* CrOF (space group Pmmn): r2SCAN+U+rVV10 net moment 0.00 μB/atom
* anatase TiO2, -1% isotropic strain within the (001) plane: r²SCAN hole mass (harmonic mean over directions) 1.507 m_e, energy relative to the unstrained cell 2.299 meV/atom, mean in-plane stress, positive in tension -3.051 GPa; vs experiment: unstrained TiO2 (anatase, I41/amd): hole mass = 0.8 m_e (298 K)
* FeBi2LiS5 (space group C2/m): r²SCAN largest atomic moment 3.76 μB, magnetisation 0.00 T, lead of parallel spins over the best other order -79 meV per magnetic atom
* Pt2PaGd (space group P21/m): r²SCAN density 14.39 g/cm³, energy above competing phases 16 meV/atom, cohesive energy 6.57 eV/atom, states at Fermi level 1.07 per eV per atom
* AlInHgTe4 (space group I-4): HSE06 calculated least direct gap 1.74 eV
* Mg2GdP2 (space group P-3m1): r²SCAN net moment 0.00 μB/atom
* Na2H2O (space group Pnma): PBE energy of formation -0.85 eV/atom
* YbGa3 (space group P63/mmc): r²SCAN energy of formation -0.49 eV/atom
* NbPbSe2 (space group P-6m2): PBEsol with the coupling to phonons Sommerfeld coefficient γ 7.78 mJ/(mol K²)
* AlInSb2 (space group P-4m2): LDA volume 31.2 Å³/atom
* FeZr2H5 (space group Cmcm): r²SCAN largest atomic moment 1.48 μB, magnetisation 0.00 T, size of the spin polarisation at Fermi level 0.0 %, lead of parallel spins over the best other order -68 meV per magnetic atom
* Cs2CrI3Br (space group Pmn21): r2SCAN+U (remark: the magnetic order is undecided) net moment 0.00 μB/atom
* AlB2-type Ga2Ba: PBE density 5.20 g/cm³, energy above competing phases -35 meV/atom, cohesive energy 2.86 eV/atom, states at Fermi level 0.71 per eV per atom
* C (space group Fd-3m), (111) biaxial strain, ε_∥ = +1.5%, ε_⊥ = 0: GW (G₀W₀@PBE) calculated smallest direct gap 7.062 eV; vs experiment: unstrained C (diamond, Fd-3m): smallest direct gap = 7.3 eV
* SnSi3 (space group P3m1), +2% isotropic strain within the (0001) plane: GFN1-xTB (tight binding) volume 24.8 Å³/atom
* NbW2Ta (space group F-43m), same cell size and shape as TaW2Mo: PBEsol (remark: doubtful) electrons' mean free path at 300 K 13.98 nm